First-principles data

When Co(0001) on AlF3(10−10) (rhombohedral trifluoride structure) is calculated with r²SCAN+rVV10 (remark: this method failed a lab check: a work of adhesion's change between two substrates), the work of separation is 0.26 J m-2, the work of adhesion Wad (at most 2γ_metal) is 0.26 J m-2 and the wetting angle is 154 °.